Simulation summary

* Na₂LaInF₈ [Pmmm]: DFT (r2SCAN) electron effective mass m_e* along the a direction 0.65 mₑ, m_e* along b 0.80 mₑ, effective mass of electrons along the crystallographic c axis 0.92 mₑ
* BaAsSe2 [C2]: r²SCAN+rVV10 conduction-band effective mass at 3° from the a axis 0.26 mₑ, m_e* along b 0.37 mₑ, m_e* at 3° from the ab-plane normal 1.5 mₑ
* C₁₆H₉ClF₃N₃O₂ [Pc]: r²SCAN+rVV10 effective mass of electrons along the crystallographic c axis 7.1 mₑ, m_e* along b 9.6 mₑ
* PdGeS₃ [C2/m]: r²SCAN+rVV10 m_e* along b 0.35 mₑ, m_e* at 4° from the ab-plane normal 0.44 mₑ, conduction-band effective mass at 4° from the a axis 2.2 mₑ
* C10H8Cl2CuN2 [P-1]: r²SCAN+rVV10 effective electron mass at 19° to the b* axis 5.2 mₑ, effective electron mass at 12° to the [11̄1] direction 15 mₑ
* Sc₇V₉O₂₄ [P1]: r²SCAN+U effective electron mass at 6° to the [101] direction 15 mₑ, effective electron mass at 20° to the b* axis 27 mₑ
* C₁₆H₁₃NO₂S [Cc]: r²SCAN+rVV10 m_e* at 14° from the ab-plane normal 1.5 mₑ, conduction-band effective mass at 14° from the a axis 7.7 mₑ, m_e* along b 37 mₑ
* Cs₃HI₂ [P3̄m1]: r²SCAN+rVV10 electron eff. mass (ab plane) 0.56 mₑ, effective mass of electrons along the crystallographic c axis 0.50 mₑ
* Ba2Y2Ge4O13 [C2/c]: DFT (r2SCAN) m_e* at 16° from the ab-plane normal 0.47 mₑ, effective electron mass m*_e (⊥ to that direction) 0.44 mₑ
* Rb₂BaIrO₅ [Immm]: DFT (r2SCAN) electron effective mass m_e* along the a direction 1.0 mₑ, m_e* along b 8.1 mₑ, effective mass of electrons along the crystallographic c axis 26 mₑ
* RaPbF₄ [P4/nmm]: r²SCAN+rVV10 electron eff. mass (ab plane) 0.43 mₑ, effective mass of electrons along the crystallographic c axis 13 mₑ
* PbZr(BO₃)₂ [R3̄c]: DFT (r2SCAN) electron eff. mass (ab plane) 2.2 mₑ, effective mass of electrons along the crystallographic c axis 1.6 mₑ